C8H6Se2 in P21/c, at 2 GPa by r²SCAN+D3(BJ) -> V/N 10.7 A^3/atom
Rb2PdOSe in Imm2, +3.6% shear strain between [010] and [001] by DFT-HSE06 -> minimum optical phonon frequency ω$_{min}$ at the Γ point (imaginary modes negative) 46.16 cm^-1
Sc$_2$MoS in R$\bar{3}$m by DFT-HSE06 -> net magnetization 0.49 μ_B/atom
double perovskite Sr$_2$ZnMoO$_6$ in I4/m, La dopant on a Sr site, growth conditions giving the lowest defect formation energy by r²SCAN with HSE06 band edges (remark: further charges may be stable) -> defect formation energy with E$_F$ halfway between the VBM and CBM -1.14 eV
La$_2$Al$_2$Sn in Cmcm by DFT-r2SCAN -> net magnetization 0.00 μ_B/atom
CuN$_3$ in I4$_1$/amd by HSE06+D3 -> V/N 13.2 A^3/atom
AgSnF6 in P-1, +3% biaxial strain in the (001) plane by PET-OMAD-S (machine-learned potential) (remark: without LO-TO splitting) -> maximum zone-center phonon frequency (no LO-TO splitting) 580 cm^-1
InO in I4/mmm by DFT-HSE06 -> computed E$_g$ (direct) 1.64 eV, bandgap calculated with spin–orbit coupling (SOC) 1.65 eV
MgTiO$_3$ (10$\bar{1}$4)/OsP$_2$ (010), fit 2 by r²SCAN+rVV10 -> interface separation energy 0.982 J m⁻², shortest interatomic distance across the interface 1.63 Å, interfacial dipole energy -0.889 eV
BaBi$_2$Al$_2$O$_7$ in R32, under biaxial strain of -1.5% in the (0001) plane by TASK -> computed lowest direct bandgap 5.022 eV
Mg3Pd2Sn2 in C2/m by DFT-r2SCAN -> Pd-site V$_{zz}$ 5.81 ×10²¹ V/m², EFG asymmetry parameter η at the Pd site 0.18, size of the Pd NMR quadrupolar coupling C$_Q$ 92.7 MHz, highest Pd NQR frequency 27.6 MHz, Sn-site V$_{zz}$ 22.8 ×10²¹ V/m², EFG asymmetry parameter η at the Sn site 0.18
Co2Pt in C2/m by r²SCAN + spin-orbit coupling -> spin contribution to the magnetization 1.36 T
(10$\bar{1}$0) CrPdP surface in P$\bar{6}$2m, d$_{slab}$ = 21.9 Å by DFT-PBEsol -> computed energy gap 0.00 eV
C$_{18}$H$_{10}$Cl$_4$N$_2$ in P$\bar{1}$ by r²SCAN+rVV10 -> distance between the nearest carbon and hydrogen atoms 1.08 Å, distance between the nearest carbon and nitrogen atoms 1.31 Å, distance between nearest carbon atoms 1.37 Å, distance between the nearest carbon and chlorine atoms 1.71 Å
Al2SbP in P-4m2 by DFT-r2SCAN -> K$_0$ 70 GPa
ordered Ba$_{2.5}$Sr$_{2.5}$Mg in C2/m, neutral Ba vacancy (next to 4 Ba and 8 Sr), 36-atom simulation cell by DFT-r2SCAN -> electronic DOS in a window of about ±0.4 eV centered on the Fermi energy 1.330 states/eV per atom